YFeC (Imma) by DFT (r2SCAN) => average Bader volume of Y 16.9 Å³, average Bader volume of Fe 16.9 Å³, average Bader volume of C 13.8 Å³
CoFeTa (Imma) by r2SCAN with spin–orbit coupling => μ₀M_spin 0.94 T
C6H5NO5S (P-1) by r2SCAN+rVV10 => 24 component of the elastic stiffness tensor in Voigt notation 6.4 GPa, 25 component of the elastic stiffness tensor in Voigt notation 2.2 GPa, 26 component of the elastic stiffness tensor in Voigt notation 7.0 GPa, 34 component of the elastic stiffness tensor in Voigt notation 5.3 GPa, 35 component of the elastic stiffness tensor in Voigt notation 5.6 GPa, 36 component of the elastic stiffness tensor in Voigt notation 2.6 GPa
Rb2CuAuF8 (Immm) by DFT (r2SCAN) => computed band gap 1.53 eV